We ran mTASK on D019 Fe₃Ga (space group #194) (↑↑↓ spin order) and found that its DOS within ~0.2 eV of EF is 0.720 states/eV per atom, its spin polarization near EF is 20.92 % and its maximum spin magnetic moment on a single atom is 3.031 μB. As measured, Fe3Ga (Fm-3m) has an ordered moment of 2.18 μB (for Fe, 298 K, site D).
We ran r2SCAN-L on Y₂Ga₂Ge₂N (space group #139) and found that its DOS within ~0.2 eV of EF is 0.334 states/eV per atom.
When ZrWTi2 (space group Fm-3m) is calculated with MS0, the DOS within ~0.2 eV of EF is 1.830 states/eV per atom and the mean Fermi velocity ⟨vF⟩ is 3.560 10⁵ m/s.
We ran HSE06 on Hf₂Cr₃Mn (space group #166) (+3.6% strain applied along the [112̄0] axis) and found that its DOS within ~0.2 eV of EF is 0.501 states/eV per atom, its strain energy per atom is 5.804 meV per atom and its uniaxial stress (tension positive) is 0.761 GPa.